Calculated properties

AcK₂Np₃O₁₂ in R3̄m
functional: DFT (r2SCAN)
site moments (Np): 0.59 μB

Cu₃F₁₂Na₄Tl in Im3̄
functional: r2SCAN+U
site moments (Cu): 0.60 μB

Li4FeW3O12 in P2
functional: r2SCAN+U
site moments (Fe): 3.43 μB

F₈NaNp₂ in P1̄
functional: DFT (r2SCAN)
site moments (Np): 3.05 μB